Calculated properties

## orthorhombic BiMn2O5 (No. 55)
r²SCAN results
stabilization energy of the lowest collinear or noncollinear state relative to the ferromagnet: 25 meV per magnetic atom